Simulation summary

compound; symmetry; method; result
ZrPoO4; C2/c; r²SCAN; total spin moment per formula unit 0.00 μB
C₂₀H₁₈O₂N₄; P1̄, triclinic; HSE06+D3; net magnetic moment 0.00 μB per formula unit
Ca4AuSb3; Pnma; r²SCAN; magnetic moment 0.00 μB per formula unit
Ti3PdC2; P63/mmc; r²SCAN; net magnetic moment per formula unit 0.00 μB
K4BeSb2; R-3m; r²SCAN; net magnetic moment 0.00 μB per formula unit
Rh₇Mn; Fm3̄m, cubic; r²SCAN; total spin moment 0.00 μB per formula unit
Mo₂Na₃N₅; I4₁, tetragonal; r²SCAN; total spin moment 0.00 μB/formula unit
RuLaB₄; Cmmm, orthorhombic; r²SCAN; total spin moment 0.00 μB/formula unit
Zn5N3; P63/mmc; r²SCAN; total spin moment 0.00 μB per formula unit
Co₄WNb; F4̄3m, cubic; r²SCAN; total spin moment 7.5 μB/formula unit
ZnKN; P6̄m2, hexagonal; r²SCAN; magnetic moment 0.00 μB/formula unit
Bi₂Li₃K; P6₃/mmc, hexagonal; r²SCAN; net moment 0.00 μB/formula unit